Calculations on rhombohedral ZnIn$_2$Ga$_2$ (R$\bar{3}$m, rhombohedral) with DFT (r2SCAN) yield an absorption cross section per particle volume (C$_{abs}$/V) for a small sphere immersed in water, 400 to 700 nm of 2.9 μm²/μm³ and an absorption cross section per particle volume (C$_{abs}$/V) for a small sphere immersed in water, 700 to 1350 nm of 0.83 μm²/μm³.